{"compound": "Fe2P", "space_group": "Pnma", "method": "PBEsol", "cell volume V [Å³]": 125.0, "number of formula units Z": 4, "volume per atom [Å³]": 10.42}
{"compound": "Ba1 Se2 Tl2", "space_group": "R3̄m, No. 166", "method": "r²SCAN", "cell volume V (hexagonal axes) [Å³]": 523.8, "number of formula units Z": 3, "volume per atom [Å³]": 34.92}
{"compound": "BaCa2Ag3O6", "space_group": "C2/m", "method": "LDA", "cell volume V (24 atoms) [Å³]": 332.1}
{"compound": "In1 Ni1 Sb1", "space_group": "F4̄3m, No. 216", "method": "MS2", "cell volume V [Å³]": 233.9, "number of formula units Z": 4}